DFT results

formula	space group	system	method	remark	result
Sr$_2$NiGe$_2$	C2/m	-	r²SCAN	-	energy above the convex hull 93 meV/atom; E$_{coh}$ per atom 3.73 eV atom⁻¹; D(E$_F$) 0.60 per eV per atom; bare Sommerfeld coefficient 7.10 mJ/(mol K²); volumetric mass density 5.21 g/cm3
Ti5As3	P63/mcm	-	PBEsol+DMFT at 600 K with a fixed double counting	-	relative DMFT spectral weight of the magnetic ions at the poorer gap edge (taken as 0 for no gap or a gap set by a wide band) 0.00 %; electronic heat capacity coefficient by DMFT 32.08 mJ/(mol K²)
Sc4TiO8	Amm2	-	r2SCAN, harmonic	-	r2SCAN first phonon gap ω$_{top}$/ω$_{bottom}$ (no gap = 1) 1; r2SCAN zero-point vibrational energy 71.0 meV/atom; entropy of lattice vibrations at 298 K at the r2SCAN level 214 J/(mol K)
(TiO$_2$)$_{0.59}$(PbO)$_{0.41}$ glass	-	-	r2SCAN+rVV10	a learned potential made the glass	vibrational entropy at 300 K 2.85 k_B per atom; ZPVE 62.6 meV/atom
Mg2AgAuAs2	Pm	-	r²SCAN	-	energy above the convex hull 126 meV/atom; E$_{coh}$ per atom 2.92 eV atom⁻¹; D(E$_F$) 0.05 per eV per atom; bare Sommerfeld coefficient 0.72 mJ/(mol K²); volumetric mass density 6.93 g/cm3; DFT+SOC formation energy -0.357 eV atom⁻¹
Ta$_4$Mo(0001) slab	R$\bar{3}$m	14.1 Å film	PBEsol+DMFT	-	electronic specific-heat coefficient γ 15.645 mJ/(mol K²)
Sc2Pt4SnSi	Amm2	-	r²SCAN	-	energy above the convex hull 90 meV/atom; E$_{coh}$ per atom 5.87 eV atom⁻¹; D(E$_F$) 0.26 per eV per atom; bare Sommerfeld coefficient 4.80 mJ/(mol K²); volumetric mass density 12.22 g/cm3; DFT+SOC formation energy -1.005 eV atom⁻¹
YMgScSe$_4$	Imma	-	r2SCAN+rVV10	-	C$_V$,m at 50 K 53.9 J/(mol K); C$_V$,m at 100 K 113.4 J/(mol K); C$_V$,m at 200 K 154.0 J/(mol K); C$_V$,m at 298 K 164.5 J/(mol K); C$_V$,m at 600 K 172.2 J/(mol K); C$_V$,m at 1000 K 173.6 J/(mol K)
ZrCoNiZn	F222	+1.5% biaxial strain in the (110) plane	PBEsol+DMFT	-	electronic specific-heat coefficient γ 8.392 mJ/(mol K²)
Y5Al2Ge	I4/mcm	-	r²SCAN	-	energy above the convex hull 48 meV/atom; E$_{coh}$ per atom 4.47 eV atom⁻¹; D(E$_F$) 0.67 per eV per atom; bare Sommerfeld coefficient 12.72 mJ/(mol K²); volumetric mass density 4.54 g/cm3
C$_8$H$_4$MnO$_4$	P2/c	-	r2SCAN+rVV10	-	50 K vibrational entropy 19 J/(mol K); 100 K vibrational entropy 56 J/(mol K); 200 K vibrational entropy 129 J/(mol K); 298 K vibrational entropy 194 J/(mol K); 600 K vibrational entropy 360 J/(mol K); 1000 K vibrational entropy 525 J/(mol K)
Hf$_5$Si$_4$	P4$_1$2$_1$2	-	r2SCAN, harmonic, at constant volume	-	C$_v$ (r2SCAN, harmonic, T = 298 K) 201.6 J/(mol K)
Cs$_2$KCr$_2$Cl$_7$	I4/mmm	-	r2SCAN+U+rVV10	-	energy above the convex hull 32 meV/atom; D(E$_F$) 0.18 per eV per atom; bare Sommerfeld coefficient 5.0 mJ/(mol K²); volumetric mass density 3.32 g/cm3
LiBa$_2$OsO$_6$	Fm$\bar{3}$m	-	r2SCAN, quasi-harmonic to first order, at constant pressure, with the electrons' part, if any	-	C$_P$ (r²SCAN, T = 300 K) 214 J/(mol K)
TiSnBi	Fddd	-	r²SCAN	-	energy above the convex hull 43 meV/atom; E$_{coh}$ per atom 3.61 eV atom⁻¹; D(E$_F$) 0.46 per eV per atom; bare Sommerfeld coefficient 3.27 mJ/(mol K²); volumetric mass density 8.98 g/cm3; DFT+SOC formation energy -0.174 eV atom⁻¹
Ca$_2$PdRh$_3$Ge$_2$P$_2$	C2	-	PBEsol+DMFT	-	electronic specific-heat coefficient γ 12.68 mJ/(mol K²)
LiGaRh$_4$O$_8$	F$\bar{4}$3m	-	r²SCAN	-	50 K vibrational entropy 8 J/(mol K); 100 K vibrational entropy 39 J/(mol K); 200 K vibrational entropy 127 J/(mol K); 298 K vibrational entropy 216 J/(mol K); 600 K vibrational entropy 420 J/(mol K); 1000 K vibrational entropy 589 J/(mol K)
Si$_{0.89}$Al$_{0.11}$O$_{1.076}$N$_{0.579}$ glass	-	-	r2SCAN+rVV10	a learned potential made the glass	vibrational entropy at 300 K 1.46 k_B per atom; ZPVE 106 meV/atom
ScAg$_5$	P$\bar{6}$2m	-	r²SCAN	-	energy above the convex hull 56 meV/atom; E$_{coh}$ per atom 3.16 eV atom⁻¹; D(E$_F$) 0.56 per eV per atom; bare Sommerfeld coefficient 7.98 mJ/(mol K²); volumetric mass density 9.06 g/cm3
TiAg$_8$	I4/mmm	-	PBEsol+DMFT	-	electronic specific-heat coefficient γ 28.755 mJ/(mol K²)
CaIrAl$_4$	Pmma	-	r²SCAN	-	energy above the convex hull 39 meV/atom; E$_{coh}$ per atom 4.58 eV atom⁻¹; D(E$_F$) 0.24 per eV per atom; bare Sommerfeld coefficient 3.42 mJ/(mol K²); volumetric mass density 5.06 g/cm3; DFT+SOC formation energy -0.646 eV atom⁻¹
Ti11Ni4Zn9	Cmmm	-	r²SCAN	-	energy above the convex hull 3 meV/atom; E$_{coh}$ per atom 3.80 eV atom⁻¹; D(E$_F$) 0.61 per eV per atom; bare Sommerfeld coefficient 34.8 mJ/(mol K²); volumetric mass density 6.38 g/cm3
cubic AgIn$_5$S$_8$	-	-	r²SCAN	-	50 K vibrational entropy 63 J/(mol K); 100 K vibrational entropy 165 J/(mol K); 200 K vibrational entropy 340 J/(mol K); 298 K vibrational entropy 465 J/(mol K); 600 K vibrational entropy 697 J/(mol K); 1000 K vibrational entropy 874 J/(mol K)
CuPdAsO$_6$	P$\bar{3}$1c	-	r²SCAN	-	energy above the convex hull 81 meV/atom; E$_{coh}$ per atom 3.85 eV atom⁻¹; D(E$_F$) 0.30 per eV per atom; bare Sommerfeld coefficient 6.39 mJ/(mol K²); volumetric mass density 6.32 g/cm3
NiRh3Zn2	Cmmm	-	r²SCAN	-	energy above the convex hull 29 meV/atom; E$_{coh}$ per atom 4.25 eV atom⁻¹; D(E$_F$) 0.49 per eV per atom; bare Sommerfeld coefficient 7.02 mJ/(mol K²); volumetric mass density 10.56 g/cm3
Nb$_5$Ag	Cmmm	-	r²SCAN	-	energy above the convex hull 125 meV/atom; E$_{coh}$ per atom 5.71 eV atom⁻¹; D(E$_F$) 0.89 per eV per atom; bare Sommerfeld coefficient 12.60 mJ/(mol K²); volumetric mass density 8.88 g/cm3
FeB-type TiSi	-	-1% biaxial strain in the (001) plane	PBEsol+DMFT	-	electronic specific-heat coefficient γ 1.448 mJ/(mol K²)
LiAuSn	P6$_3$/mmc	-	r²SCAN	-	energy above the convex hull 0.0 meV/atom; E$_{coh}$ per atom 3.18 eV atom⁻¹; D(E$_F$) 0.25 per eV per atom; bare Sommerfeld coefficient 1.77 mJ/(mol K²); volumetric mass density 9.24 g/cm3; DFT+SOC formation energy -0.434 eV atom⁻¹
CaMnRuO$_6$	P312	-	r2SCAN+U	-	C$_V$,m at 50 K 22.5 J/(mol K); C$_V$,m at 100 K 65.7 J/(mol K); C$_V$,m at 200 K 132.3 J/(mol K); C$_V$,m at 298 K 170.1 J/(mol K); C$_V$,m at 600 K 207.9 J/(mol K); C$_V$,m at 1000 K 217.8 J/(mol K)
LaMg$_2$Zn$_4$	I4/mmm	-	r²SCAN	-	energy above the convex hull 36 meV/atom; E$_{coh}$ per atom 2.14 eV atom⁻¹; D(E$_F$) 0.38 per eV per atom; bare Sommerfeld coefficient 6.16 mJ/(mol K²); volumetric mass density 5.50 g/cm3
Co$_{15}$AgSn$_4$	P4/mmm	-	PBEsol+DMFT	-	electronic specific-heat coefficient γ 370.0 mJ/(mol K²)
RhIrGaAl	F$\bar{4}$3m	-	r²SCAN	-	energy above the convex hull 41 meV/atom; E$_{coh}$ per atom 5.59 eV atom⁻¹; D(E$_F$) 0.34 per eV per atom; bare Sommerfeld coefficient 3.24 mJ/(mol K²); volumetric mass density 12.05 g/cm3; DFT+SOC formation energy -0.826 eV atom⁻¹